Calculated properties

Within HSE06, pyrochlore Lu2Ge2O7 is found to have a calculated energy gap of 5.30 eV.
Within r2SCAN, ZnAl6 (space group Cmcm) is found to have a hyperbolic bandwidth of 0.00 eV and a ⟨ε_2^inter⟩ (800–2500 nm) of 136.
Within r2SCAN, Ba2Pd5Ga4 intermetallic (space group No. 69) is found to have an elastic stiffness C44 of 34.5 GPa, an elastic stiffness C55 of 48.3 GPa and an elastic stiffness C66 of 21.3 GPa.
When PbBrF (P4/nmm) is measured, a = 4.18, c = 7.59 Å (PbFCl type). PbBrF (space group No. 129) was studied in LAK, where its a-axis length equals 4.261 Å and its length of lattice vector c equals 7.789 Å.
Within r2SCAN, the samarium manganese phosphide Sm2Mn12P7 (space group No. 174) is found to have a bulk modulus of 89 GPa.
CaAg3Ga2 (space group Cmmm) was studied in MACE-MPA-0 (machine-learned potential), where its V/N equals 20.3 Å³ per atom.
Within r²SCAN+U, the sodium uranium tantalum oxide Na2UTaO6 (space group No. 99) is found to have an E_hull of 69 meV/atom and a density of 6.60 g/cm3.
BaCr4S7 (space group P21/c) was studied in r2SCAN, where its F_vib(50 K) equals 42 meV/atom, its F_vib(100 K) equals 40 meV/atom, its F_vib(200 K) equals 26 meV/atom, its F_vib(298 K) equals 2 meV/atom, its F_vib(600 K) equals -111 meV/atom and its F_vib(1000 K) equals -319 meV/atom.
Within r²SCAN+rVV10, Imm2 Cu2GeTe3(010) on Fm-3m KH(100) is found to have a minimum distance across the interface d_min of 1.76 Å and an interface dipole potential of 1.62 eV.
Within r2SCAN, the scandium niobium oxide ScNb3O9 (space group No. 11) is found to have a bulk modulus of 144 GPa.
AgSeO3 (space group C2/m) was studied in r²SCAN+rVV10 (remark: elastically unstable), where its elastic stiffness C11 equals 26.8 GPa, its elastic stiffness C12 equals 23.8 GPa, its elastic stiffness C13 equals 23.2 GPa, its elastic stiffness C22 equals 84.5 GPa, its elastic stiffness C23 equals 16.0 GPa and its elastic stiffness C33 equals 38.9 GPa.
lanarkite-type Pb2MoO5 was studied in r2SCAN, where its shear modulus G equals 16 GPa and its Young's modulus E equals 42 GPa.
Within r²SCAN+U, AgMgCrF6 (space group P-31c) is found to have an E_form of -2.88 eV per atom.
α-GaAsO4 was studied in r2SCAN (remark: without LO-TO splitting), where its highest Γ-point phonon frequency equals 958 cm^-1.
Within r²SCAN+rVV10, C3Sb5As (space group No. 35) is found to have an E_form of 0.65 eV per atom.
C14H24Si2 (space group No. 12) (at 1 GPa) was studied in r²SCAN+D3(BJ) (remark: doubtful), where its m_e* equals 2.06 m_0.
Within r2SCAN, Sc2AsS (space group No. 166) is found to have a number of electrons in occupied 3d states per Sc atom of 1.9, an occupied Sc 3d band center relative to the Fermi level of -3.45 eV, a number of electrons in occupied 4s states per As atom of 1.6, an occupied As 4s band center relative to the Fermi level of -11.64 eV, a number of electrons in occupied 4p states per As atom of 4.1 and an occupied As 4p band center relative to the Fermi level of -3.45 eV.
A random alloy of CdSiAs0.214P1.786 (space group I-42d) was studied in HSE06, where its calculated SOC-corrected band gap equals 1.94 eV.
Within r2SCAN, CrNi5Cu2 intermetallic (space group No. 139) is found to have a shear modulus G of 91.2 GPa, a Young's modulus E of 236 GPa, a Poisson's ratio of 0.30, a density of 8.96 g/cm3, a hydrostatic bulk modulus of 194 GPa and a universal anisotropy index A^U of 1.0.
Within r²SCAN+U, the yttrium manganese zirconium oxide Y4Mn5ZrO15 (space group No. 1) is found to have a valence-band separation E_v1 − E_v2 within the VBM spin channel of 0.07 eV.
Within r2SCAN, Ti6MoCo intermetallic (space group No. 139) is found to have a mean Bader basin volume V_Bader of Ti of 14.5 Å3, a mean Bader basin volume V_Bader of Mo of 22.4 Å3 and a mean Bader basin volume V_Bader of Co of 18.6 Å3.
the potassium palladium selenide K2Pd3Se4 (space group No. 70) (at 300 K) was studied in r²SCAN+rVV10, where its κ_lat (a axis) equals 1.5 W m-1 K-1, its b-direction phonon thermal conductivity k_ph equals 1.5 W m-1 K-1 and its c-axis lattice thermal conductivity equals 0.44 W m-1 K-1.
ordered AuAlSe1.5Te0.5 (space group No. 5) was studied in WC (remark: doubtful), where its directionally averaged hole effective mass (harmonic mean) equals 0.381 m_0.
TaGa intermetallic (space group No. 63) was studied in r2SCAN, where its optical reflectivity R at 450 nm equals 47 %, its optical reflectivity R at 550 nm equals 50 %, its optical reflectivity R at 633 nm equals 52 % and its optical reflectivity R at 650 nm equals 52 %.
hexagonal NbSe2(0001) deposited on cubic V3Si(111) was studied in r²SCAN+rVV10, where its work of separation W_sep equals 2.81 J m-2, its minimum distance across the interface d_min equals 2.43 Å and its junction contact potential equals 1.76 eV.
Within r2SCAN, La4Pd3Au5 intermetallic (space group No. 6) is found to have a PDOS(E_F) of lanthanum 5d orbitals per eV per atom of La of 0.76, a PDOS(E_F) of lanthanum 4f orbitals per eV per atom of La of 0.089, a PDOS(E_F) of palladium 4d orbitals per eV per atom of Pd of 0.10 and a PDOS(E_F) of gold 5d orbitals per eV per atom of Au of 0.046.
C12H14O16Zn3 (space group P-1) was studied in r²SCAN+rVV10, where its layer thickness between outermost atomic planes equals 7.56 Å, its d_interlayer (bulk) equals 6.87 Å and its shortest distance between atoms in adjacent layers equals 2.27 Å.
Within r2SCAN, Zr2MnAl3 (space group R-3m) is found to have a largest local spin moment inside an integration sphere of 3.43 Bohr magnetons.
Within r2SCAN, LaNi4Cu intermetallic (space group No. 187) is found to have a bulk modulus of 141 GPa.
Within r2SCAN, ZnTaO3F (space group No. 2) is found to have a highest lattice vibrational frequency of 1015 cm^-1, a highest zone-centre LO frequency of 1015 cm^-1, a ⟨ω_ph⟩ of 343 cm^-1, a Debye temperature from the first moment of the phonon density of states of 659 K, a largest phonon band gap of 112 cm^-1 and a zero-point energy of 63.9 meV/atom.
Within r²SCAN+rVV10, BaSr2Ir intermetallic (space group No. 63) is found to have an absolute value of the nuclear quadrupole coupling constant of strontium of 21.9 MHz and a highest Sr NQR frequency of 3.65 MHz.
CsNa2PSe4 (space group No. 121) was studied in PBEsol, where its Voigt–Reuss–Hill shear modulus equals 7.40 GPa, its Young's modulus (Voigt–Reuss–Hill average) equals 19.78 GPa, its elastic tensor component C11 equals 41.00 GPa, its elastic tensor component C12 equals 18.14 GPa and its elastic tensor component C13 equals 11.67 GPa.